CaCu2O4 [Pmna]; DFT-r2SCAN; C11 285 GPa; C12 54.1 GPa; C13 55.1 GPa; C22 89.6 GPa; C23 71.3 GPa; C33 143 GPa
AuAsSe [Pca21]; r2SCAN+rVV10; C11 34.6 GPa; C12 23.6 GPa; C13 32.7 GPa; C22 163 GPa; C23 25.8 GPa; C33 131 GPa
Nb2Co3Ir3 [Pm]; DFT-r2SCAN; C11 424 GPa; C12 135 GPa; C13 182 GPa; C22 463 GPa; C23 133 GPa; C33 434 GPa
iron digermanide [C2/m]; DFT-r2SCAN; C46 7.3 GPa
V3Ru4Ga [Pmmm]; DFT-r2SCAN; C11 387 GPa; C12 177 GPa; C13 179 GPa; C22 401 GPa; C23 180 GPa; C33 397 GPa
Hf4AlC2Sb [P-6m2]; DFT-r2SCAN; C11 247 GPa; C12 95.6 GPa; C13 89.6 GPa; C33 274 GPa; C44 108 GPa
Ca3Ir4Sn4 [I-43m]; DFT-r2SCAN; C11 135 GPa; C12 99.0 GPa; C44 38.5 GPa
Ta5Rh [C2/m]; DFT-r2SCAN; C44 92.2 GPa; C55 88.0 GPa; C66 85.2 GPa; C15 -4.9 GPa; C25 1.4 GPa; C35 10.4 GPa
CaFeAl4 [Pmma]; DFT-r2SCAN; C11 151 GPa; C12 62.0 GPa; C13 26.3 GPa; C22 125 GPa; C23 44.8 GPa; C33 123 GPa
ordered AgBSe1.5S0.5 [C2]; DFT-r2SCAN; C44 19.1 GPa; C55 23.7 GPa; C66 26.5 GPa; C15 -10.8 GPa; C25 4.9 GPa; C35 -0.9 GPa
VNi2P3 [Pmc21]; DFT-r2SCAN; C11 311 GPa; C12 106 GPa; C13 120 GPa; C22 274 GPa; C23 133 GPa; C33 270 GPa
Na3ScCl6 [P21/c]; DFT-r2SCAN; C44 12.4 GPa; C55 9.1 GPa; C66 15.8 GPa; C15 -1.3 GPa; C25 -1.7 GPa; C35 4.4 GPa